First-principles data

compound  space group  system  theory  result
monoclinic Sn(SeO<sub>3</sub>)<sub>2</sub> (tin(IV) selenite)  P2<sub>1</sub>/c, monoclinic  (011) facet, top layer O, then Se and O  DFT (r2SCAN)  E<sub>surf</sub> 0.62 J/m^2
trigonal K<sub>2</sub>Sn(AsO<sub>4</sub>)<sub>2</sub>  P-3, trigonal  -  r2SCAN with spin–orbit coupling  spin-splitting energy ΔE (VB) 0.00 meV; valence-band spin-splitting coefficient α 0.00 eV Å; conduction band spin-splitting energy 0.00 meV; spin-splitting parameter α of the conduction band 0.00 eV Å
rhombohedral K<sub>2</sub>SrNb<sub>6</sub>Cl<sub>18</sub> (01-12)  R-3, rhombohedral  top layer K, then 2 Cl  DFT (r2SCAN)  K surface-atom displacement along the outward normal, referenced to the slab center -0.53 Å
LaPdP  I41md  -  DFT (r2SCAN)  average DOS within approximately ±0.2 eV of the Fermi level 0.350 states/eV per atom
KGdTe2O8  Cmcm  -  r2SCAN shifted to the HSE06 gap  n (E ∥ a, λ = 589 nm) 1.98; refractive index n along [010] at λ = 589 nm 1.92; RI at 589 nm (along c) 1.93
cubic AgBC<sub>4</sub>N<sub>4</sub> (silver tetracyanoborate)  P-43m, cubic  under an applied pressure of 1.5 GPa  hybrid DFT (HSE06)  computed lowest direct band-gap energy E<sub>dir</sub> 6.066 eV
ZrAgZn11  C2/m  -  DFT (r2SCAN)  unscreened plasma frequency 4.97 eV; √⟨v_F²⟩ 8.44 ×10⁵ m/s; product of resistivity and mean free path 18.0 ×10⁻¹⁶ Ω m²; lowest plasma frequency ω<sub>p</sub> 4.16 eV; maximum plasma frequency 6.08 eV; ρλ product along the best axis 12.0 ×10⁻¹⁶ Ω m²
C4H2ClN3O2  Pna21  -  r2SCAN+rVV10  N 2p orbital occupancy per atom 3.0; occupied N 2p band center relative to the valence band maximum -4.22 eV; Cl 3p orbital occupancy per atom 5.0; occupied Cl 3p band center relative to the valence band maximum -2.41 eV